Simulation summary

Formula, Space group, Theory, Result
InGaPSb, R3m, r²SCAN, "unit cell volume (hexagonal axes, 12 atoms) 326.7 Å³"
BaSrPb4O6, Amm2, GGA-PBEsol, unit cell volume 497.3 Å³; number of formula units Z 2
Ba2ZnHfGeO3, P4/nmm, GGA-PBEsol, unit cell volume 282.1 Å³; number of formula units Z 2
CoCu8, I4/mmm, EAM (force field), unit cell volume (Z = 2) 211.5 Å³; volume per atom 11.75 Å³
HfVS4, Cmmm, GGA-PBEsol, unit cell volume 235.5 Å³; number of atoms in the cell 12
AgPd7Al, Imm2, EAM (force field), unit cell volume (Z = 2) 272.2 Å³
monoclinic germanium monophosphide, -, r2SCAN0, unit cell volume 550.8 Å³; number of atoms in the cell 24
AlGaAs2, P-4m2, GGA-PBE, unit cell volume 286.0 Å³; number of formula units Z 3
Nb2Ti6Si7Ge, Pmmm, optB88-vdW, unit cell volume 247.9 Å³; number of formula units Z 1
Cs2GeCS, P-6m2, MACE-MPA-0 (machine-learned potential), unit cell volume (5 atoms) 143.3 Å³
AuZn5, F-43m, OFR2, unit cell volume 348.5 Å³; number of formula units Z 4; volume per atom 14.52 Å³
Cs3ScF6, Fm-3m, GGA-PBEsol, unit cell volume 877.2 Å³; number of atoms in the cell 40
hafnium(IV) silicate, F-43m, MACE-MPA-0+D3(BJ) (machine-learned potential), unit cell volume (Z = 4) 558.2 Å³
Cu2NiAl3, P4/mmm, r²SCAN, unit cell volume (Z = 1) 74.86 Å³
Hf2SiPTe2, P-4m2, r2SCAN+D3(BJ), unit cell volume (6 atoms) 132.7 Å³
ZrIrGe, Pnma, r²SCAN, unit cell volume 201.2 Å³; number of atoms in the cell 12
ScZr2CS2, P63mc, GGA-PBEsol, unit cell volume (12 atoms) 188.3 Å³
CoSb3, Im-3, OFR2, unit cell volume (32 atoms) 728.3 Å³
cubic dimagnesium germanide, -, r²SCAN, unit cell volume (Z = 4) 256.6 Å³
Ni2ZrAl, Fm-3m, GGA-PBE, unit cell volume 230.2 Å³; number of atoms in the cell 16
Mg2Cd3S4Se, Imm2, PET-OMAD-S (machine-learned potential), unit cell volume (20 atoms) 489.8 Å³
YAgSi, P63/mmc, HISS, unit cell volume (Z = 2) 124.1 Å³
HfZrO4, I41/a, vdW-DF-cx, unit cell volume (24 atoms) 267.2 Å³; volume per atom 11.13 Å³
TiTa3B4, Amm2, r²SCAN, unit cell volume 176.6 Å³; number of formula units Z 2